DFT-r2SCAN gives orthorhombic Ba4Al3Ge (Pmm2) a resistivity times mean free path along worst axis of 199 ×10⁻¹⁶ Ω m².
DFT-r2SCAN gives tetragonal Sr2MgCu3Ga4 (P-4m2) a resistivity times mean free path along worst axis of 19.9 ×10⁻¹⁶ Ω m².
DFT-r2SCAN gives hexagonal Hf6NiAs2 (P-62m) a resistivity times mean free path along worst axis of 56.8 ×10⁻¹⁶ Ω m².
DFT-r2SCAN gives tetragonal HfNiBC (P4/nmm) a resistivity times mean free path along worst axis of 12.6 ×10⁻¹⁶ Ω m².
DFT-r2SCAN gives orthorhombic Sr2In3Sn3 (Pmmm) a resistivity times mean free path along worst axis of 13.8 ×10⁻¹⁶ Ω m².
DFT-r2SCAN gives orthorhombic Sc3Ni2Ga9 (Immm) a resistivity times mean free path along worst axis of 39.5 ×10⁻¹⁶ Ω m².
DFT-r2SCAN gives orthorhombic Ca3MnN4 (Pnma) a resistivity times mean free path along worst axis of 101 ×10⁻¹⁶ Ω m² and a spin polarisation of current of 100 %.
DFT-r2SCAN predicts that monoclinic Mn2Pd6Ag (C2/m) has a resistivity times mean free path along worst axis of 22.5 ×10⁻¹⁶ Ω m².
DFT-r2SCAN gives hexagonal CaNi3Sn2 (P63/mmc) a resistivity times mean free path along worst axis of 48.8 ×10⁻¹⁶ Ω m².
DFT-r2SCAN predicts that tetragonal Ba5Sr4 (I4/mmm) has a resistivity times mean free path along worst axis of 67.8 ×10⁻¹⁶ Ω m² and a spin polarisation of current of 24 %.
DFT-r2SCAN gives orthorhombic Sr2Au4Zn5 (Fmmm) a resistivity times mean free path along worst axis of 19.7 ×10⁻¹⁶ Ω m².
DFT-r2SCAN gives hexagonal Mg3Rh2Ag3 (P-62m) a resistivity times mean free path along worst axis of 17.4 ×10⁻¹⁶ Ω m².
DFT-r2SCAN gives hexagonal La10Ge3Bi3 (P-62m) a resistivity times mean free path along worst axis of 54.6 ×10⁻¹⁶ Ω m² and a spin polarisation of current of 73 %.
DFT-r2SCAN predicts that tetragonal TiV2Ir (P42/mmc) has a resistivity times mean free path along worst axis of 15.3 ×10⁻¹⁶ Ω m².
r2SCAN+rVV10 gives orthorhombic Sb2Se (Cmm2) a resistivity times mean free path along worst axis of 29.9 ×10⁻¹⁶ Ω m².
DFT-r2SCAN gives tetragonal BaIn6Ga2 (P4/mmm) a resistivity times mean free path along worst axis of 21.7 ×10⁻¹⁶ Ω m².
DFT-r2SCAN predicts that hexagonal Sc4Pt2Sn (P63/mmc) has a resistivity times mean free path along worst axis of 39.8 ×10⁻¹⁶ Ω m².
DFT-r2SCAN gives monoclinic BiCu6S6 (Cm) a resistivity times mean free path along worst axis of 64.9 ×10⁻¹⁶ Ω m².
DFT-r2SCAN predicts that tetragonal FeRu3Al4 (I4/mmm) has a resistivity times mean free path along worst axis of 14.5 ×10⁻¹⁶ Ω m².
DFT-r2SCAN gives Ni2Bi3 (R-3c) a resistivity times mean free path along worst axis of 16.2 ×10⁻¹⁶ Ω m².
DFT-r2SCAN predicts that rhombohedral Hf3Pd2Zn7 (R-3m) has a resistivity times mean free path along worst axis of 15.2 ×10⁻¹⁶ Ω m² and a spin polarisation of current of -5 %.
DFT-r2SCAN predicts that rhombohedral LiPb2MnO6 (R3) has a resistivity times mean free path along worst axis of 108 ×10⁻¹⁶ Ω m² and a spin polarisation of current of 20 %.
DFT-r2SCAN predicts that hexagonal NdZnSn (P63/mmc) has a resistivity times mean free path along worst axis of 104 ×10⁻¹⁶ Ω m².
DFT-r2SCAN predicts that hexagonal Ca2MgAg3 (P63/mmc) has a resistivity times mean free path along worst axis of 15.8 ×10⁻¹⁶ Ω m².
DFT-r2SCAN predicts that tetragonal Ti2Co2Pd (P4/mbm) has a resistivity times mean free path along worst axis of 24.5 ×10⁻¹⁶ Ω m².
DFT-r2SCAN gives HfTa5Mn4 (P4/mmm) a resistivity times mean free path along worst axis of 24.5 ×10⁻¹⁶ Ω m².
DFT-r2SCAN predicts that orthorhombic Y2Pd (Pnma) has a resistivity times mean free path along worst axis of 34.6 ×10⁻¹⁶ Ω m².
r2SCAN+rVV10 predicts that Ag2BrClF (C2/m) has a resistivity times mean free path along worst axis of 196 ×10⁻¹⁶ Ω m² and a spin polarisation of current of -98 %.
DFT-r2SCAN gives rhombohedral U3Pt4 (R-3) a resistivity times mean free path along worst axis of 24.6 ×10⁻¹⁶ Ω m² and a spin polarisation of current of -48 %.
DFT-r2SCAN predicts that Mg9InBi2 (P4/mmm) has a resistivity times mean free path along worst axis of 18.9 ×10⁻¹⁶ Ω m².
DFT-r2SCAN gives tetragonal La2FeCoSi2 (P-4m2) a resistivity times mean free path along worst axis of 32.9 ×10⁻¹⁶ Ω m² and a spin polarisation of current of -4 %.
DFT-r2SCAN gives hexagonal YCoP (P63/mmc) a resistivity times mean free path along worst axis of 60.5 ×10⁻¹⁶ Ω m².